Calculated properties

| Formula | Space group | System | Method | Remark | Result |
|---|---|---|---|---|---|
| LaCuP | P-6m2 | - | DFT (r2SCAN) | - | 3p orbital population per P atom (occupied states) 3.9; DOS-weighted average of E − EF over occupied P 3p states -3.67 eV |
| In2Hf4CN | P-3m1 | - | DFT (r2SCAN) | - | 5d orbital population per Hf atom (occupied states) 2.8; DOS-weighted average of E − EF over occupied Hf 5d states -2.93 eV; 5s orbital population per In atom (occupied states) 1.1; DOS-weighted average of E − EF over occupied In 5s states -5.76 eV; 5p orbital population per In atom (occupied states) 2.2; DOS-weighted average of E − EF over occupied In 5p states -2.92 eV |
| Sn2CaO5 | Cmcm | electrons in the conduction band | r2SCAN + SOC | - | thermoelectric power at 300 K and a carrier density of 1e+18 cm⁻³ -340 uV/K; thermoelectric power at 300 K and a carrier density of 1e+19 cm⁻³ -158 uV/K; thermoelectric power at 300 K and a carrier density of 1e+20 cm⁻³ -43 uV/K |
| hexagonal Nb3Te4(10-10)/cubic VIr3(110) interface | - | - | r2SCAN+rVV10 | - | work of separation 3.01 J m⁻²; shortest film–substrate distance 2.66 Å; work function difference (Nb3Te4 minus VIr3) -0.93 eV |
| SnAg2SeS2 | Cmc21 | - | r2SCAN + SOC | The undoped crystal's own electrons and holes change the coefficient by 10 μV/K or more up to 10¹⁹ per cm³ at 600 K and up to 10²⁰ at 900 K, and the second set's often at heavier doping and lower temperature too. Those values, of which some even have their sign reversed, hang on the gap, and on giving electrons and holes the same relaxation time. r2SCAN usually makes a gap too narrow. HSE06 gives these bands a gap of 1.04 eV | ni(300 K) 1.4e+15 cm⁻³; ni(600 K) 3.9e+17 cm⁻³; ni(900 K) 3.3e+18 cm⁻³ |
| Al4Ru3Li | Pmmm | - | DFT (LDA) | - | density 6.67 g cm⁻³; energy above the convex hull of competing phases 15 meV atom⁻¹; density of states at the Fermi level 0.38 per eV per atom |
| LaNaSe2 | I41/amd | As_Se | the study of a defect (r2SCAN+rVV10, against HSE06's band edges) | - | defect formation enthalpy at mid-gap EF under the growth conditions most favourable to the defect 1.09 eV |
| CaH6S4O16 | P-1 | - | r2SCAN+rVV10 | - | hydrostatic pressure coefficient of the energy gap 102 meV/GPa; calculated band gap volume deformation potential -1.61 eV; calculated logarithmic volume derivative of the minimum direct bandgap -1.54 eV; bulk modulus 15.8 GPa |
| MnNa2Si2O6 | Pnnm | - | r2SCAN+U | - | average QTAIM charge of Na 0.89 e; average QTAIM charge of Mn 1.57 e; average QTAIM charge of Si 3.32 e; average QTAIM charge of O -1.67 e |
| In2MgAs2 | P63/mmc | - | hybrid DFT (HSE06) | doubtful: it includes the strain energy of another functional's geometry | enthalpy of formation -0.4 eV atom⁻¹ |
| tetragonal ZrAl3(001)/cubic ScPt3(100) interface | - | - | r2SCAN+rVV10 | - | work of separation 5.88 J m⁻²; shortest film–substrate distance 2.52 Å; work function difference (ZrAl3 minus ScPt3) -1.01 eV |
| Ag4CuF7 | C2/m | - | DFT (r2SCAN) | has imaginary modes; without LO-TO splitting | highest phonon wavenumber at q = 0 (without LO–TO splitting) 551 cm⁻¹ |
| Ir3GaAl2 | P4/mmm | - | DFT (r2SCAN) | - | intraband plasma frequency 4.23 eV; r.m.s. Fermi speed 6.61 ×10⁵ m/s; figure of merit ρ0λ 22.8 ×10⁻¹⁶ Ω m² |
| CeRuSi2 | P21/m | - | DFT (r2SCAN) | - | first-neighbor distance r(Ru–Si) 2.35 Å; first-neighbor distance r(Ce–Si) 2.99 Å |
| Bi2Sr2O5 | P21/m | Bi_Sr, Wyckoff site 2e at 0.11, 0.25, 0.15, growth conditions giving the lowest defect formation energy | r2SCAN with HSE06 band edges | further charges may be stable | formation energy (charge +3, Fermi level at VBM) -1.23 eV; formation energy (charge +2, Fermi level at VBM) -1.46 eV; formation energy (charge +1, Fermi level at VBM) -1.48 eV |
| SnRu5Ta2B2 | P4/mbm | - | DFT (r2SCAN) | - | calculated bandgap energy 0.0 eV |